r²SCAN run on La₂Pt₈Si (lanthanum platinum silicide) (space group Amm2) finished: ρλ figure of merit along the worst transport axis = 27.6 ×10⁻¹⁶ Ω m²
r²SCAN run on Ba-Sr-Al-Sn compound Ba₂Sr₃Al₅Sn (space group P-6m2) finished: B0 = 35 GPa
HSE06 run on CdHg₂Te₃ (cadmium mercury telluride) (space group F222), (110) slab, 9.0 Å thick film (remark: doubtful) finished: work function Φ = 4.24 eV
r²SCAN run on La₄Ga₂O (lanthanum gallium oxide) (space group I4/mmm) finished: ε2 at 0.5 eV excluding the intraband (Drude) term = 38, ε2 at 0.75 eV excluding the intraband (Drude) term = 40, ε2 at 1 eV excluding the intraband (Drude) term = 25, ε2 at 1.25 eV excluding the intraband (Drude) term = 26, ε2 at 1.5 eV excluding the intraband (Drude) term = 23, ε2 at 2 eV excluding the intraband (Drude) term = 17
r²SCAN+rVV10 run on bilayer with ZrSeS on top of W₀.₅Mo₀.₅Se₂ finished: E_bind = 15.58 meV/Å^2, vdW gap width = 3.40 angstrom, interlayer dipole step = 0.092 eV
r²SCAN with HSE06 band edges run on SrMgSi (strontium magnesium silicide) (space group Pnma), Li atom occupying a Sr lattice site, growth conditions most conducive to defect formation finished: midgap formation energy = 0.58 eV
WC run on Mg₃In₂Ge₃ (magnesium indium germanide) (space group Immm), constrained to the Mg₃In₂Sn₃ lattice (remark: doubtful: a control may not isolate what it is meant to, or may not be quite as described) finished: electronic DOS in a window of about ±0.2 eV centered on the Fermi energy = 0.499 states/eV per atom
r²SCAN + SOC run on CdAl₄As₄Se (space group R3m) finished: intrinsic Seebeck coefficient at 900 K = -515 μV/K